Computed values

With PBEsol+DMFT, we obtain for Ti₆Au₄InPb (space group I4/mmm) an electronic specific heat coefficient C_el/T of 48.26 mJ/(mol K²). Calculations on Li2SrP2 (space group I4/mmm) (element: Sr) with a learned potential, harmonic, on a structure that the potential relaxed and DFT didn't yield an upper-to-lower edge frequency ratio of the lowest phonon band gap (machine-learning potential, 1 if no gap) of 1.33, a zero-point vibrational energy (ZPVE) from a machine-learning interatomic potential of 49.1 meV/atom, a vibrational entropy at 298 K from a machine-learning potential of 120.5 J/(mol K), a MLIP-predicted mean strontium phonon frequency of 114 cm-1 and a √⟨u²⟩ per Cartesian direction for Sr at T = 298 K (machine-learned force field) of 0.091 Å. Calculations on Ag₃Au₈Zn₂ (space group Cmmm) with r2SCAN meta-GGA yield an energy above the convex hull of 51 meV/atom, a cohesive energy per atom of 3.07 eV/atom, a N(E_F) of 0.23 per eV per atom, a bare Sommerfeld coefficient of 7.0 mJ/(mol K²), a calculated density of 13.92 g/cc and a ΔH_f (incl. SOC) of -0.076 eV/atom. With DFT (PBEsol), we obtain for RuCuAl6 (space group Fm-3m) a softest optical mode frequency at q = 0 (negative if unstable) of 102.5 cm-1, an average linear CTE at room temperature of 18.89 ppm/K, a mode-averaged Grüneisen parameter at room temperature of 2.730, a constant-pressure heat capacity (Cp) at room temperature of 191.36 J/(mol K) and an entropy (298.15 K) of 230.00 J/(mol K). Calculations on Ti₂CN (space group R3̄m) with r²SCAN, harmonic, at constant volume yield a harmonic vibrational heat capacity at 298 K calculated with r2SCAN of 70.4 J/(mol K). Calculations on Pd3Pt4 (space group Immm) with r2SCAN meta-GGA yield an energy above the convex hull of 14 meV/atom, a cohesive energy per atom of 5.03 eV/atom, a N(E_F) of 1.52 per eV per atom, a bare Sommerfeld coefficient of 25.13 mJ/(mol K²), a calculated density of 17.23 g/cc and a ΔH_f (incl. SOC) of -0.029 eV/atom. Calculations on HfZr₅ (space group Cmmm) with r2SCAN meta-GGA yield an energy above the convex hull of 87 meV/atom, a cohesive energy per atom of 5.73 eV/atom, a N(E_F) of 1.43 per eV per atom, a bare Sommerfeld coefficient of 20.22 mJ/(mol K²), a calculated density of 7.58 g/cc and a ΔH_f (incl. SOC) of 0.070 eV/atom. With PBEsol+DMFT, we obtain for Cr₁₂Fe₂Ru (space group I4/m) an electronic specific heat coefficient C_el/T of 74.43 mJ/(mol K²). Calculations on Gd3Au7Sn3 (space group P63/m) with r2SCAN meta-GGA yield an energy above the convex hull of 0.0 meV/atom, a cohesive energy per atom of 4.20 eV/atom, a N(E_F) of 0.41 per eV per atom, a bare Sommerfeld coefficient of 12.5 mJ/(mol K²), a calculated density of 13.06 g/cc and a ΔH_f (incl. SOC) of -0.681 eV/atom. With r2SCAN meta-GGA, we obtain for ZrSnO₄ (space group P2₁/c) a softest optical mode frequency at q = 0 (negative if unstable) of 98.93 cm-1, an average linear CTE at room temperature of 2.771 ppm/K, a mode-averaged Grüneisen parameter at room temperature of 0.686, a constant-pressure heat capacity (Cp) at room temperature of 113.88 J/(mol K) and an entropy (298.15 K) of 109.68 J/(mol K). With r²SCAN, harmonic, at constant volume, we obtain for Li4Zn3In (space group P-4m2) a harmonic vibrational heat capacity at 298 K calculated with r2SCAN of 179.2 J/(mol K). Calculations on Sc₆IrPd₅ (space group Cmmm) with r2SCAN meta-GGA yield an energy above the convex hull of 0.0 meV/atom, a cohesive energy per atom of 5.27 eV/atom, a N(E_F) of 0.58 per eV per atom, a bare Sommerfeld coefficient of 16.4 mJ/(mol K²), a calculated density of 7.80 g/cc and a ΔH_f (incl. SOC) of -0.947 eV/atom. With r²SCAN+rVV10, harmonic, we obtain for Zn3Sn2P4Te (space group I-4m2) a first phonon band gap edge ratio from r2SCAN (upper/lower, 1 when there is no gap) of 1.44, a r2SCAN ZPE of 37.6 meV/atom and a S_vib(298 K, r2SCAN) of 317 J/(mol K). With r²SCAN+rVV10, we obtain for Cs₄La₃PaS₈ (space group R3̄m) an energy above the convex hull of 19 meV/atom, a cohesive energy per atom of 5.02 eV/atom, a N(E_F) of 0.48 per eV per atom, a bare Sommerfeld coefficient of 18.2 mJ/(mol K²), a calculated density of 4.74 g/cc and a ΔH_f (incl. SOC) of -2.065 eV/atom. Calculations on Al₅RhPt₂ (space group P3m1) with PBEsol+DMFT yield an electronic specific heat coefficient C_el/T of 8.496 mJ/(mol K²). With r2SCAN meta-GGA, we obtain for RaSrN₄ (space group C2) an energy above the convex hull of 33 meV/atom, a cohesive energy per atom of 4.30 eV/atom, a N(E_F) of 0.25 per eV per atom, a bare Sommerfeld coefficient of 3.48 mJ/(mol K²), a calculated density of 5.73 g/cc and a ΔH_f (incl. SOC) of -0.562 eV/atom. With PBEsol+DMFT, we obtain for LaTa₂Fe₃(1 1 0) surface (space group P4/mmm) (4.3 Å thick layer) an electronic specific heat coefficient C_el/T of 51.384 mJ/(mol K²). Calculations on MnGaTaO₆ (space group P4₂nm) with r²SCAN+U yield a vibrational entropy S_vib at T = 50 K of 6.3 J/(mol K), a vibrational entropy S_vib at T = 100 K of 29.7 J/(mol K), a vibrational entropy S_vib at T = 200 K of 90.9 J/(mol K), a vibrational entropy S_vib at T = 298 K of 148.5 J/(mol K), a vibrational entropy S_vib at T = 600 K of 279.9 J/(mol K) and a vibrational entropy S_vib at T = 1000 K of 387.9 J/(mol K). With r2SCAN meta-GGA, we obtain for Bi₃InMo₂O₁₂ (space group C2/c) a vibrational entropy S_vib at T = 50 K of 49 J/(mol K), a vibrational entropy S_vib at T = 100 K of 142 J/(mol K), a vibrational entropy S_vib at T = 200 K of 310 J/(mol K), a vibrational entropy S_vib at T = 298 K of 439 J/(mol K), a vibrational entropy S_vib at T = 600 K of 711 J/(mol K) and a vibrational entropy S_vib at T = 1000 K of 931 J/(mol K). Calculations on PN2H (space group P212121) with r2SCAN meta-GGA yield a vibrational entropy S_vib at T = 50 K of 1.2 J/(mol K), a vibrational entropy S_vib at T = 100 K of 5.6 J/(mol K), a vibrational entropy S_vib at T = 200 K of 20.0 J/(mol K), a vibrational entropy S_vib at T = 298 K of 35.6 J/(mol K), a vibrational entropy S_vib at T = 600 K of 77.2 J/(mol K) and a vibrational entropy S_vib at T = 1000 K of 117.6 J/(mol K). Calculations on La₃NiSn (space group P6₃/mmc) with PBEsol+DMFT yield an electronic specific heat coefficient C_el/T of 12.605 mJ/(mol K²). Calculations on Ca₃Ag₄Ga₄ (space group Immm) with r2SCAN meta-GGA yield an energy above the convex hull of 53 meV/atom, a cohesive energy per atom of 3.01 eV/atom, a N(E_F) of 0.44 per eV per atom, a bare Sommerfeld coefficient of 11.4 mJ/(mol K²) and a calculated density of 5.85 g/cc. With PBEsol+DMFT, we obtain for L11 PdPt (space group R-3m) an electronic specific heat coefficient C_el/T of 8.358 mJ/(mol K²). With r2SCAN meta-GGA, we obtain for Ca₂AuAl (space group Amm2) an energy above the convex hull of 64 meV/atom, a cohesive energy per atom of 3.33 eV/atom, a N(E_F) of 0.75 per eV per atom, a bare Sommerfeld coefficient of 7.04 mJ/(mol K²), a calculated density of 4.71 g/cc and a ΔH_f (incl. SOC) of -0.557 eV/atom. With r2SCAN meta-GGA, we obtain for Y₃Pt₃Al (space group Cmcm) an energy above the convex hull of 61 meV/atom, a cohesive energy per atom of 5.96 eV/atom, a N(E_F) of 0.50 per eV per atom, a bare Sommerfeld coefficient of 8.26 mJ/(mol K²), a calculated density of 9.71 g/cc and a ΔH_f (incl. SOC) of -1.228 eV/atom. With r²SCAN+rVV10, we obtain for melt-quenched amorphous MgAlBSiOx (Mg:Al:B:Si = 44:34:14:8) (remark: a learned potential made the glass) a phonon entropy at room temperature of 1.71 k_B per atom and a zero-point energy of 91.5 meV/atom. Calculations on YVO3 (space group Pnma) with r²SCAN+U yield a vibrational entropy S_vib at T = 50 K of 3.5 J/(mol K), a vibrational entropy S_vib at T = 100 K of 17.5 J/(mol K), a vibrational entropy S_vib at T = 200 K of 54.5 J/(mol K), a vibrational entropy S_vib at T = 298 K of 88.5 J/(mol K), a vibrational entropy S_vib at T = 600 K of 164.0 J/(mol K) and a vibrational entropy S_vib at T = 1000 K of 225.0 J/(mol K). Calculations on Ti₅Bi₂ (space group C2/m) with r2SCAN meta-GGA yield an energy above the convex hull of 48 meV/atom, a cohesive energy per atom of 4.16 eV/atom, a N(E_F) of 0.84 per eV per atom, a bare Sommerfeld coefficient of 13.93 mJ/(mol K²), a calculated density of 8.19 g/cc and a ΔH_f (incl. SOC) of -0.132 eV/atom. With r²SCAN+rVV10, we obtain for CsNpSeF₂ (space group Cmcm) an energy above the convex hull of 66 meV/atom, a cohesive energy per atom of 4.96 eV/atom, a N(E_F) of 0.04 per eV per atom, a bare Sommerfeld coefficient of 0.45 mJ/(mol K²), a calculated density of 6.29 g/cc and a ΔH_f (incl. SOC) of -2.890 eV/atom. With PBEsol+DMFT, we obtain for Mg₃Sc₄Rh (space group P4/mmm) an electronic specific heat coefficient C_el/T of 16.656 mJ/(mol K²). With r2SCAN meta-GGA, we obtain for CoNiGa₃ (space group P2/m) an energy above the convex hull of 51 meV/atom, a cohesive energy per atom of 3.84 eV/atom, a N(E_F) of 0.40 per eV per atom, a bare Sommerfeld coefficient of 4.70 mJ/(mol K²) and a calculated density of 7.91 g/cc. With r²SCAN+rVV10, we obtain for chalcopyrite ZnGeSb₂ a vibrational entropy S_vib at T = 50 K of 24.0 J/(mol K), a vibrational entropy S_vib at T = 100 K of 60.8 J/(mol K), a vibrational entropy S_vib at T = 200 K of 116.8 J/(mol K), a vibrational entropy S_vib at T = 298 K of 153.6 J/(mol K), a vibrational entropy S_vib at T = 600 K of 221.6 J/(mol K) and a vibrational entropy S_vib at T = 1000 K of 272.4 J/(mol K).